Simulation summary

Ga8 La1 Pd4 (I4/mmm, #139)
functional: r²SCAN
color coordinate L*: 83
a* (CIELAB colour): -2
CIELAB yellow-blue coordinate b*: 5
chroma in the CIE L*a*b* colour space: 6